Crystal & Space group & Method & Result \\
\hline
Zn$_{4}$Cd$_{2}$S$_{5}$Se & R3m, no. 160 & PBEsol & unit-cell volume (hexagonal axes, 36 atoms) 773.3 Å³ \\
tetragonal Ta & P4$_{2}$/mnm, no. 136 & EAM (force field) & unit-cell volume 547.5 Å³; number of atoms in the cell 30 \\
CuN$_{2}$O$_{6}$ & P4$_{1}$2$_{1}$2, no. 92 & r²SCAN+U+rVV10 & unit-cell volume (Z = 4) 520.6 Å³; volume per atom 14.46 Å³ \\
BeTlBr$_{3}$ & C2/m, no. 12 & r²SCAN+rVV10 & unit-cell volume 561.2 Å³; number of atoms in the cell 20; volume per atom 28.06 Å³ \\